DFT results

Li2VMo3N6 in P63/mcm, double counting: fixed, bands: r2scan, kelvin: 600 | r2SCAN+DMFT at 600 K with a fixed double counting, paramagnetic | paramagnet's gap by DMFT 0.0 eV | paramagnet's largest lasting local moment along one axis by DMFT 0.89 μB | largest instantaneous local moment along one axis by DMFT 1.76 μB